crystal; symmetry; functional; result
hexagonal Ti2TaAuC2; P6_3/mmc; r2SCAN; "volume of the unit cell 155.4 Å³; number of atoms in the cell 12; volume per atom 12.95 Å³"
monoclinic AlGaS2I2; Pc; r2SCAN+D3(BJ); volume of the unit cell (12 atoms) 355.1 Å³
hexagonal TiTa2N3; P6_3/mmc; r2SCAN; volume of the unit cell (Z = 2) 123.7 Å³
orthorhombic MnBr2; Pnnm; r2SCAN+U+rVV10; volume of the unit cell (Z = 2) 158.5 Å³
tetragonal K2BaNb2O7; I4/mmm; r2SCAN; volume of the unit cell (24 atoms) 354.5 Å³
orthorhombic Pd5AuCu4; Amm2; r2SCAN; volume of the unit cell (Z = 2) 276.5 Å³
tetragonal Pb2ZrSnO6; P4mm; MACE-MPA-0 (machine-learned potential); "volume of the unit cell (Z = 1) 147.5 Å³; volume per atom 14.75 Å³"
monoclinic Rb2Ti3O7; C2/m; r2SCAN; "volume of the unit cell 378.0 Å³; number of atoms in the cell 24; volume per atom 15.75 Å³"
orthorhombic TlCuMn2Se3; Cmme; r2SCAN; volume of the unit cell (Z = 4) 656.6 Å³
trigonal Ba3TiAl2O9; P-3m1; MACE-MPA-0 (machine-learned potential); "volume of the unit cell (Z = 1) 188.4 Å³; volume per atom 12.56 Å³"
tetragonal LiAlSnS4; I-4; r2SCAN+rVV10; volume of the unit cell (14 atoms) 319.2 Å³
trigonal MnRu3Ga2; P-3m1; r2SCAN+rVV10; "volume of the unit cell 79.46 Å³; number of formula units Z 1; volume per atom 13.24 Å³"
LaTiNO2; Pmma; PBEsol; "volume of the unit cell 120.6 Å³; number of formula units Z 2"
monoclinic InS; C2/m; r2SCAN+rVV10; "volume of the unit cell 187.8 Å³; number of atoms in the cell 8; volume per atom 23.47 Å³"
orthorhombic Sc4CCl6; Pbam; r2SCAN; volume of the unit cell (22 atoms) 502.5 Å³
K4Si2AsP3; Cm; MACE-MPA-0+D3(BJ) (machine-learned potential); "volume of the unit cell 534.3 Å³; number of atoms in the cell 20"